First-principles data

r²SCAN gives MgCd3Se4 (C2/m) (uniaxial [100] strain of +2%) a volume per atom of 22.6 A^3/atom.